Compound  Symmetry  System  Theory  Result
BiY₃O₇  Cmcm, no. 63  electrons  r²SCAN + SOC  Seebeck coefficient at 600 K (doping 1e+18 per cm³) -540 μV/K; Seebeck coefficient at 600 K (doping 1e+19 per cm³) -343 μV/K; Seebeck coefficient at 600 K (doping 1e+20 per cm³) -162 μV/K; Seebeck coefficient at 600 K (doping 1e+21 per cm³) -47 μV/K
Lu₃As₂Se  P-3m1, no. 164  -  SCAN  density of states within about 0.2 eV of the Fermi level 0.227 states/eV per atom
FeNbLiGe  F-43m, no. 216  -  DFT (r2SCAN)  nearest neighbours (Fe–Ge) 2.54 Å; nearest neighbours (Li–Nb) 2.54 Å; nearest neighbours (Nb–Fe) 2.54 Å
RuLaSb₃  Pbcm, no. 57  -  r²SCAN+rVV10  states at Fermi level with spin-orbit coupling 0.48 per eV per atom
IrSrBN  P4/nmm, no. 129  -  DFT (r2SCAN)  interband ε2 (0.5 eV) 14; interband ε2 (0.75 eV) 8.0; interband ε2 (1 eV) 7.1; interband ε2 (1.25 eV) 8.4; interband ε2 (1.5 eV) 8.7; interband ε2 (2 eV) 11
Pd₉ScLa₂  P4/mmm, no. 123  -  DFT (r2SCAN)  plasma frequency 3.65 eV; rms Fermi velocity 5.96 ×10⁵ m/s; resistivity times mean free path 23.1 ×10⁻¹⁶ Ω m²; lowest plasma frequency 2.91 eV; highest plasma frequency 3.96 eV; resistivity times mean free path along best axis 19.5 ×10⁻¹⁶ Ω m²
Sr2Cu3O4I2  I4/mmm  -  DFT (r2SCAN)  formation energy -1.52 eV/atom
CuCoMg₄La₂  Amm2, no. 38  -  DFT (r2SCAN)  magnetic moment 0.00 μB/atom